DFT results

Calculations on AlV4Se8 [#216] with DFT (PBE) yield a unit cell volume (Z = 4) of 1071 Å³.
Calculations on Pt5MnP [#123] with DFT (r2SCAN) yield a unit cell volume (7 atoms) of 106.0 Å³ and a volume per atom of 15.14 Å³.
Calculations on Ca2SiO4 [P4/mmm] with DFT (r2SCAN) yield a unit cell volume of 148.3 Å³ and a number of formula units Z of 2.
With DFT (PBEsol), we obtain for ordered Nb0.5Ta1.5C [#12] a unit cell volume of 328.1 Å³, a number of atoms in the cell of 24 and a volume per atom of 13.67 Å³.
Calculations on MnCaTeO6 [#149] with r²SCAN+U yield a unit cell volume of 111.7 Å³, a number of atoms in the cell of 9 and a volume per atom of 12.41 Å³.
Calculations on Os2CoGe [F-43m] with DFT-LDA yield a unit cell volume (16 atoms) of 211.7 Å³ and a volume per atom of 13.23 Å³.
Calculations on Rb2CsF6 [#12] with PBE0 yield a unit cell volume (Z = 2) of 389.5 Å³.
Calculations on Pt3LaB [#99] with BEEF-vdW yield a unit cell volume of 86.38 Å³ and a number of atoms in the cell of 5.